Simulation summary

## Sc2SnSe (Pmmn)
r2SCAN meta-GGA results
total DOS at the Fermi energy calculated with SOC: 0.26 per eV per atom

## Zr3PdPt2Ga2Al (Amm2)
r2SCAN meta-GGA results
total DOS at the Fermi energy calculated with SOC: 0.24 per eV per atom

## Zr6Pt7Al16 (Fm-3m)
r2SCAN meta-GGA results
total DOS at the Fermi energy calculated with SOC: 0.29 per eV per atom
E_coh with spin-orbit coupling: 5.38 eV per atom

## PaSb2 (P4/nmm)
r2SCAN+rVV10 results
total DOS at the Fermi energy calculated with SOC: 1.02 per eV per atom

## NbVW (Imma)
r2SCAN meta-GGA results
total DOS at the Fermi energy calculated with SOC: 0.46 per eV per atom
E_coh with spin-orbit coupling: 6.26 eV per atom

## MnRh6Sn (P4/mmm)
r2SCAN meta-GGA results
total DOS at the Fermi energy calculated with SOC: 0.86 per eV per atom

## Sc2Au (P-62m)
r2SCAN meta-GGA results
total DOS at the Fermi energy calculated with SOC: 0.59 per eV per atom

## LaMg4Pt (Pmma)
r2SCAN meta-GGA results
total DOS at the Fermi energy calculated with SOC: 0.69 per eV per atom
E_coh with spin-orbit coupling: 3.12 eV per atom

## Ba2HfRuO6 (Fm-3m)
r2SCAN meta-GGA results
total DOS at the Fermi energy calculated with SOC: 0.27 per eV per atom